Computed values

We ran r²SCAN with HSE06 band edges on a Ta self-interstitial (Ta$_{\mathrm{i}}$) in SnTa$_2$O$_6$ (C2/c) and found that its ε(+5/+4) − E$_v$ is 1.79 eV, its E$_c$ − ε(+5/+4) is 1.24 eV, its ε(+4/+3) − E$_v$ is 1.96 eV and its E$_c$ − ε(+4/+3) is 1.08 eV.
When Er$_3$Si$_5$/Ga$_2$AsP(001) is calculated with r²SCAN, the γ$_{int}$ is 0.04 J/m².
We ran LDA on PbNbF$_6$ (Fm$\bar{3}$m) and found that its V/N is 21 Å3/atom.
When an O monovacancy (V$_{\mathrm{O}}$) in Ba$_2$CaWO$_6$ (I4/m) (site multiplicity 4, Wyckoff letter e, coordinates 0 0 0.27) is calculated with DD-RSH-CAM (remark: further charges may be stable), the ε(+2/+1) − E$_v$ is 4.53 eV, the E$_c$ − ε(+2/+1) is 1.05 eV and the ε(+1/0) − E$_v$ is 4.86 eV.